| Formula | Space group | Functional | Result |
|---|---|---|---|
| Ca2Fe2CP2 | C2/m | DFT-r2SCAN | energy above hull (E$_{hull}$) 83 meV atom⁻¹; E$_{coh}$ 4.65 eV atom⁻¹; DOS at the Fermi level 0.23 per eV per atom; bare electronic specific heat coefficient γ 3.78 mJ/(mol K²); density ρ 3.92 g/cm^3 |
| CuInZrTeSe$_{2}$ | No. 63 | r²SCAN+rVV10 | energy above hull (E$_{hull}$) 109 meV atom⁻¹; E$_{coh}$ 4.27 eV atom⁻¹; DOS at the Fermi level 0.03 per eV per atom; bare electronic specific heat coefficient γ 0.36 mJ/(mol K²); density ρ 6.17 g/cm^3; formation energy per atom including spin-orbit coupling -0.816 eV atom⁻¹ |
| Sr$_{2}$Pd$_{4}$Bi$_{3}$As | No. 115 | DFT-r2SCAN | energy above hull (E$_{hull}$) 56 meV atom⁻¹; E$_{coh}$ 3.62 eV atom⁻¹; DOS at the Fermi level 0.46 per eV per atom; bare electronic specific heat coefficient γ 10.9 mJ/(mol K²); density ρ 8.92 g/cm^3; formation energy per atom including spin-orbit coupling -0.612 eV atom⁻¹ |
| Mg$_{2}$Pd$_{5}$Ag | No. 55 | DFT-r2SCAN | energy above hull (E$_{hull}$) 20 meV atom⁻¹; E$_{coh}$ 3.79 eV atom⁻¹; DOS at the Fermi level 0.60 per eV per atom; bare electronic specific heat coefficient γ 11.28 mJ/(mol K²); density ρ 9.21 g/cm^3 |
| Y$_{5}$Co$_{2}$Pd | No. 140 | DFT-r2SCAN | energy above hull (E$_{hull}$) 36 meV atom⁻¹; E$_{coh}$ 4.53 eV atom⁻¹; DOS at the Fermi level 0.79 per eV per atom; bare electronic specific heat coefficient γ 14.96 mJ/(mol K²); density ρ 5.90 g/cm^3 |
| Ag$_{2}$Au$_{7}$Ge$_{2}$ | No. 71 | DFT-r2SCAN | energy above hull (E$_{hull}$) 95 meV atom⁻¹; E$_{coh}$ 3.35 eV atom⁻¹; DOS at the Fermi level 0.28 per eV per atom; bare electronic specific heat coefficient γ 7.3 mJ/(mol K²); density ρ 14.55 g/cm^3; formation energy per atom including spin-orbit coupling 0.052 eV atom⁻¹ |
| HfNb$_{2}$Ge | No. 63 | DFT-r2SCAN | energy above hull (E$_{hull}$) 32 meV atom⁻¹; E$_{coh}$ 6.27 eV atom⁻¹; DOS at the Fermi level 0.54 per eV per atom; bare electronic specific heat coefficient γ 5.12 mJ/(mol K²); density ρ 9.95 g/cm^3; formation energy per atom including spin-orbit coupling -0.490 eV atom⁻¹ |
| BaGa3Al | I4mm | DFT-r2SCAN | energy above hull (E$_{hull}$) 18 meV atom⁻¹; E$_{coh}$ 3.28 eV atom⁻¹; DOS at the Fermi level 0.26 per eV per atom; bare electronic specific heat coefficient γ 3.10 mJ/(mol K²); density ρ 5.47 g/cm^3 |
| BaLa4Cu4FeO13 | P4/m | r²SCAN+U | energy above hull (E$_{hull}$) 0.0 meV atom⁻¹; DOS at the Fermi level 0.19 per eV per atom; bare electronic specific heat coefficient γ 10.3 mJ/(mol K²); density ρ 6.94 g/cm^3 |
| Y$_{2}$Ag$_{3}$AuAl$_{4}$ | No. 115 | DFT-r2SCAN | energy above hull (E$_{hull}$) 66 meV atom⁻¹; E$_{coh}$ 3.90 eV atom⁻¹; DOS at the Fermi level 0.46 per eV per atom; bare electronic specific heat coefficient γ 10.7 mJ/(mol K²); density ρ 6.79 g/cm^3; formation energy per atom including spin-orbit coupling -0.450 eV atom⁻¹ |
| Mg2Cu3Si | R-3m | DFT-r2SCAN | energy above hull (E$_{hull}$) 19 meV atom⁻¹; E$_{coh}$ 3.52 eV atom⁻¹; DOS at the Fermi level 0.24 per eV per atom; bare electronic specific heat coefficient γ 3.36 mJ/(mol K²); density ρ 5.30 g/cm^3 |
| Zr$_{6}$MoIn$_{5}$ | No. 10 | DFT-r2SCAN | energy above hull (E$_{hull}$) 46 meV atom⁻¹; E$_{coh}$ 4.65 eV atom⁻¹; DOS at the Fermi level 0.70 per eV per atom; bare electronic specific heat coefficient γ 19.9 mJ/(mol K²); density ρ 7.88 g/cm^3 |
| Zr3NiPt2ZnGa2 | Amm2 | DFT-r2SCAN | energy above hull (E$_{hull}$) 8 meV atom⁻¹; E$_{coh}$ 5.36 eV atom⁻¹; DOS at the Fermi level 0.38 per eV per atom; bare electronic specific heat coefficient γ 8.19 mJ/(mol K²); density ρ 10.15 g/cm^3; formation energy per atom including spin-orbit coupling -0.887 eV atom⁻¹ |
| Ti4Zn3Sn | Pmma | DFT-r2SCAN | energy above hull (E$_{hull}$) 52 meV atom⁻¹; E$_{coh}$ 3.58 eV atom⁻¹; DOS at the Fermi level 0.46 per eV per atom; bare electronic specific heat coefficient γ 8.72 mJ/(mol K²); density ρ 6.43 g/cm^3; formation energy per atom including spin-orbit coupling -0.275 eV atom⁻¹ |
| TiTaCuAu | No. 99 | DFT-r2SCAN | energy above hull (E$_{hull}$) 48 meV atom⁻¹; E$_{coh}$ 5.18 eV atom⁻¹; DOS at the Fermi level 0.40 per eV per atom; bare electronic specific heat coefficient γ 3.76 mJ/(mol K²); density ρ 12.89 g/cm^3; formation energy per atom including spin-orbit coupling -0.214 eV atom⁻¹ |
| V$_{4}$Ru$_{5}$Pd | No. 123 | DFT-r2SCAN | energy above hull (E$_{hull}$) 67 meV atom⁻¹; E$_{coh}$ 5.66 eV atom⁻¹; DOS at the Fermi level 0.81 per eV per atom; bare electronic specific heat coefficient γ 19.0 mJ/(mol K²); density ρ 9.90 g/cm^3 |
| Sr$_{2}$TiRuO$_{6}$ | No. 87 | DFT-r2SCAN | energy above hull (E$_{hull}$) 0.0 meV atom⁻¹; E$_{coh}$ 5.93 eV atom⁻¹; DOS at the Fermi level 0.20 per eV per atom; bare electronic specific heat coefficient γ 4.7 mJ/(mol K²); density ρ 5.82 g/cm^3 |
| V$_{2}$W$_{3}$Mo$_{2}$ | No. 12 | DFT-r2SCAN | energy above hull (E$_{hull}$) 15 meV atom⁻¹; E$_{coh}$ 6.45 eV atom⁻¹; DOS at the Fermi level 0.46 per eV per atom; bare electronic specific heat coefficient γ 7.63 mJ/(mol K²); density ρ 13.33 g/cm^3; formation energy per atom including spin-orbit coupling -0.083 eV atom⁻¹ |
| La$_{4}$RuCd | No. 216 | DFT-r2SCAN | energy above hull (E$_{hull}$) 0.0 meV atom⁻¹; E$_{coh}$ 4.18 eV atom⁻¹; DOS at the Fermi level 0.98 per eV per atom; bare electronic specific heat coefficient γ 13.86 mJ/(mol K²); density ρ 7.12 g/cm^3 |
| V15WFe4 | P4/mmm | DFT-r2SCAN | energy above hull (E$_{hull}$) 25 meV atom⁻¹; E$_{coh}$ 4.89 eV atom⁻¹; DOS at the Fermi level 0.91 per eV per atom; bare electronic specific heat coefficient γ 43.0 mJ/(mol K²); density ρ 7.52 g/cm^3; formation energy per atom including spin-orbit coupling -0.052 eV atom⁻¹ |
| Gd$_{3}$Cu$_{2}$CmO$_{8}$ | No. 99 | DFT-r2SCAN | energy above hull (E$_{hull}$) 3 meV atom⁻¹; E$_{coh}$ 6.15 eV atom⁻¹; DOS at the Fermi level 0.12 per eV per atom; bare electronic specific heat coefficient γ 0.32 ×10⁻⁴ k_B/K per atom; density ρ 8.96 g/cm^3; total magnetic moment 0.00 μB per formula unit |
| Ba$_{2}$AmIrO$_{6}$ | No. 225 | DFT-r2SCAN | energy above hull (E$_{hull}$) 0.0 meV atom⁻¹; E$_{coh}$ 5.53 eV atom⁻¹; DOS at the Fermi level 0.24 per eV per atom; bare electronic specific heat coefficient γ 5.6 mJ/(mol K²); density ρ 8.99 g/cm^3; formation energy per atom including spin-orbit coupling -2.533 eV atom⁻¹ |
| MnFeSb | No. 216 | DFT-r2SCAN | energy above hull (E$_{hull}$) 169 meV atom⁻¹; E$_{coh}$ 3.47 eV atom⁻¹; DOS at the Fermi level 0.42 per eV per atom; bare electronic specific heat coefficient γ 2.97 mJ/(mol K²); density ρ 7.11 g/cm^3; formation energy per atom including spin-orbit coupling 0.015 eV atom⁻¹ |
| CaLa$_{2}$Ni$_{9}$ | No. 160 | DFT-r2SCAN | energy above hull (E$_{hull}$) 4 meV atom⁻¹; E$_{coh}$ 4.54 eV atom⁻¹; DOS at the Fermi level 0.64 per eV per atom; bare electronic specific heat coefficient γ 18.2 mJ/(mol K²); density ρ 7.93 g/cm^3 |
| MnAg$_{3}$Au$_{12}$ | No. 123 | DFT-r2SCAN | energy above hull (E$_{hull}$) 7 meV atom⁻¹; E$_{coh}$ 3.40 eV atom⁻¹; DOS at the Fermi level 0.27 per eV per atom; bare electronic specific heat coefficient γ 10.4 mJ/(mol K²); density ρ 16.42 g/cm^3; formation energy per atom including spin-orbit coupling -0.099 eV atom⁻¹ |
| Sc3Ru2Ga | P4/mmm | DFT-r2SCAN | energy above hull (E$_{hull}$) 0.0 meV atom⁻¹; E$_{coh}$ 5.26 eV atom⁻¹; DOS at the Fermi level 0.48 per eV per atom; bare electronic specific heat coefficient γ 6.84 mJ/(mol K²); density ρ 6.57 g/cm^3 |
| LaYSc$_{2}$In$_{4}$ | No. 166 | DFT-r2SCAN | energy above hull (E$_{hull}$) 77 meV atom⁻¹; E$_{coh}$ 3.74 eV atom⁻¹; DOS at the Fermi level 0.60 per eV per atom; bare electronic specific heat coefficient γ 11.28 mJ/(mol K²); density ρ 6.29 g/cm^3 |
| Sr$_{2}$Cu$_{4}$GeAs$_{3}$ | No. 115 | DFT-r2SCAN | energy above hull (E$_{hull}$) 14 meV atom⁻¹; E$_{coh}$ 3.74 eV atom⁻¹; DOS at the Fermi level 0.32 per eV per atom; bare electronic specific heat coefficient γ 7.4 mJ/(mol K²); density ρ 6.53 g/cm^3 |
| MnZn$_{2}$Al | No. 123 | DFT-r2SCAN | energy above hull (E$_{hull}$) 0.0 meV atom⁻¹; E$_{coh}$ 2.61 eV atom⁻¹; DOS at the Fermi level 0.29 per eV per atom; bare electronic specific heat coefficient γ 2.76 mJ/(mol K²); density ρ 6.38 g/cm^3 |
| LaFe2Ga2B | P4/mmm | DFT-r2SCAN | energy above hull (E$_{hull}$) 191 meV atom⁻¹; E$_{coh}$ 4.53 eV atom⁻¹; DOS at the Fermi level 0.34 per eV per atom; bare electronic specific heat coefficient γ 4.86 mJ/(mol K²); density ρ 7.03 g/cm^3 |
| SrCa2Cu2Ge2 | R-3m | DFT-r2SCAN | energy above hull (E$_{hull}$) 60 meV atom⁻¹; E$_{coh}$ 3.55 eV atom⁻¹; DOS at the Fermi level 0.32 per eV per atom; bare electronic specific heat coefficient γ 5.25 mJ/(mol K²); density ρ 4.44 g/cm^3 |
| RhIn$_{3}$ | No. 136 | DFT-r2SCAN | energy above hull (E$_{hull}$) 0.0 meV atom⁻¹; E$_{coh}$ 3.55 eV atom⁻¹; DOS at the Fermi level 0.19 per eV per atom; bare electronic specific heat coefficient γ 1.80 mJ/(mol K²); density ρ 8.37 g/cm^3 |